Computed values

Compound	Symmetry	Theory	Result
trigonal RbCeMgBr<sub>6</sub>	P-31c	r²SCAN+U	magnetisation 0.034 T
rhombohedral K<sub>4</sub>Ac<sub>3</sub>PuS<sub>8</sub>	R-3m	r²SCAN+rVV10	magnetisation 0.12 T
orthorhombic YMoO<sub>3</sub>	Pnma	r²SCAN+U	magnetisation 0.00 T; lead of parallel spins over the best other order -59 meV per magnetic atom
tetragonal ZrNi<sub>12</sub>Al<sub>3</sub>	P4/mmm	r²SCAN	magnetisation 0.15 T; spin polarisation at Fermi level -71 %
orthorhombic Mn<sub>3</sub>Zn<sub>5</sub>	Cmmm	r²SCAN	magnetisation 0.38 T; spin polarisation at Fermi level -12 %
monoclinic Ca<sub>3</sub>Fe<sub>2</sub>Ga<sub>2</sub>O<sub>10</sub>	Pc	r²SCAN+U	magnetisation 0.44 T
C2H12F4N2O2V	P21	r²SCAN+U+rVV10	magnetisation 0.064 T
triclinic KNa<sub>2</sub>TiF<sub>6</sub>	P1	r²SCAN+U	magnetisation 0.079 T
RuPd7Pt4	P-3m1	r²SCAN	magnetisation 0.14 T; spin polarisation at Fermi level -28 %
orthorhombic Sc<sub>5</sub>Sb<sub>2</sub>Te<sub>2</sub>	Cmce	r²SCAN	magnetisation 0.033 T; spin polarisation at Fermi level -23 %
orthorhombic Cr<sub>2</sub>CoNi<sub>6</sub>	Fmmm	r²SCAN	magnetisation 0.51 T; spin polarisation at Fermi level -25 %
trigonal CsYMnCl<sub>6</sub>	P312	r²SCAN+U+rVV10	magnetisation 0.19 T